Simulation summary

* tetragonal PtS: PBEsol unit-cell volume (4 atoms) 73.23 Å³
* BaSe in P63mc: SG4 unit cell volume (8 atoms) 331.9 Å³
* TiNb5 in P2/m: PET-OMat-S (machine-learned potential) conventional cell volume (Z = 1) 108.7 Å³
* IrCo in R-3m: MACE-MPA-0 (machine-learned potential) (remark: not the ground state) cell volume V (hexagonal axes, Z = 3) 77.93 Å³, volume per atom 12.99 Å³
* ZrNi3B2 in P6/mmm: r2SCAN unit cell volume 62.82 Å³, number of formula units Z 1, volume per atom 10.47 Å³
* LaYAl2O6 in Pmc21: PBE cell volume (20 atoms) 217.2 Å³, volume per atom 10.86 Å³
* Pb2TeS in P4/mmm: PBE volume of the unit cell (4 atoms) 125.8 Å³, volume per atom 31.44 Å³
* CoCuPd8 in Cmmm: PET-OMat-S (machine-learned potential) cell volume 292.0 Å³, number of atoms in the cell 20, volume per atom 14.60 Å³